Simulation summary

Compound; Symmetry; Method; Remark; Result
Cs5V2Se6; C2/m; DFT (PBEsol); -; unit cell volume (Z = 2) 1064 Å³
La2 O9 Sc4; C2/m, no. 12; DFT (r2SCAN); -; unit cell volume (Z = 2) 387.9 Å³
Mg2SiO4; Fd-3m; MACE-MPA-0 (machine-learned potential); -; unit cell volume (Z = 8) 546.8 Å³
B1 Cu2 H2 Li1 O10 P2; C2/c, no. 15; DFT (r2SCAN); -; "unit cell volume 696.2 Å³; number of formula units Z 4"
CaMg2N2 (calcium magnesium nitride); P-3m1, no. 164; DFT (PBEsol); -; "unit cell volume 65.04 Å³; number of formula units Z 1; volume per atom 13.01 Å³"
Hf1 N18 Si17 Ti36; P-6m2, no. 187; DFT (PBEsol); -; "unit cell volume 873.4 Å³; number of atoms in the cell 72; volume per atom 12.13 Å³"
F6 Li1 Ru1; R-3, no. 148; DFT (PBEsol); -; "unit cell volume (hexagonal axes) 318.1 Å³; number of formula units Z 3"
I5 P1 Rb2; I4mm, no. 107; hybrid DFT (HSE06); -; "unit cell volume 740.0 Å³; number of formula units Z 2"
C3 Cr2 N1 Ti2; R-3m, no. 166; r2SCAN+rVV10; -; unit cell volume (hexagonal axes, 24 atoms) 215.3 Å³
Co1 Ge1 Ni3 Pt1; P3m1, no. 156; DFT (PBEsol); -; "unit cell volume 70.34 Å³; number of atoms in the cell 6"
Bi1 Pd6 Zr1; P4/mmm, no. 123; DFT (PBEsol); -; unit cell volume (Z = 1) 129.9 Å³
Ir2PtRhAl2; P4mm; DFT (PBEsol); -; unit cell volume (6 atoms) 82.50 Å³
S3 Se2 Te1 Ti3; Cm, no. 8; r2SCAN+D3(BJ); -; "unit cell volume 386.9 Å³; number of atoms in the cell 18"
Ag2Al; P4/nmm; DFT (r2SCAN); -; unit cell volume (6 atoms) 100.7 Å³
Hg5 Mg1 S6; R32, no. 155; SevenNet-l3i5 (machine-learned potential); -; "unit cell volume (hexagonal axes) 942.0 Å³; number of formula units Z 3"
GeSnO3; Pm-3m; MACE-MPA-0 (machine-learned potential); -; "unit cell volume (Z = 1) 66.25 Å³; volume per atom 13.25 Å³"
Ga1 Pt1 Ru1 Sc6; Immm, no. 71; DFT (r2SCAN); -; "unit cell volume 748.1 Å³; number of formula units Z 4"
Ca3 In1 O2; P6_3/mmc, no. 194; DFT (r2SCAN); -; "unit cell volume 223.8 Å³; number of formula units Z 2"
Mn1 Ni2 Te3; P2_1/m, no. 11; DFT (r2SCAN); -; "unit cell volume 280.3 Å³; number of formula units Z 2; volume per atom 23.36 Å³"
Cd1 Ga2 Se3 Te1; P1, no. 1; DFT (PBEsol); -; "unit cell volume 187.8 Å³; number of formula units Z 1"
Er3Ni19B10; C2/m; DFT (r2SCAN); -; unit cell volume (64 atoms) 641.9 Å³
Pb2 S1 Se1; R-3m, no. 166; DFT (r2SCAN); -; "unit cell volume (hexagonal axes) 336.4 Å³; number of formula units Z 3"
As1 Ga6 P5; C2, no. 5; DFT (PBEsol); -; "unit cell volume 492.1 Å³; number of atoms in the cell 24; volume per atom 20.50 Å³"
O4 Tc1 Ti1; P-42_1m, no. 113; r2SCAN+U; -; "unit cell volume (Z = 2) 129.2 Å³; volume per atom 10.77 Å³"
N2 Ti1 Zr1; P6_3/mmc, no. 194; DFT (r2SCAN); -; "unit cell volume 86.96 Å³; number of formula units Z 2"
Na4Sb3Br3; Cm; PBEsol+D3(BJ); -; unit cell volume (20 atoms) 591.2 Å³
Al2 B1 Ga1 N4; R3m, no. 160; DFT (PBEsol); -; "unit cell volume (hexagonal axes) 229.8 Å³; number of formula units Z 3; volume per atom 9.576 Å³"
Fe2 Mn6 Pd1; C2/m, no. 12; DFT (PBEsol); "not the ground state; doubtful"; unit cell volume (18 atoms) 197.6 Å³
Al3 Ir1 Ni1 Ru1; P4mm, no. 99; SevenNet-l3i5 (machine-learned potential); -; unit cell volume (Z = 1) 79.40 Å³
DyNbO4; I41/a; DFT (r2SCAN); -; "unit cell volume 295.4 Å³; number of formula units Z 4"
antifluorite dipotassium selenide; -; DFT (r2SCAN); -; unit cell volume (Z = 4) 453.4 Å³
Al2 Ir2 Mg1 Ni1 Zr3; Amm2, no. 38; DFT (r2SCAN); -; unit cell volume (18 atoms) 310.4 Å³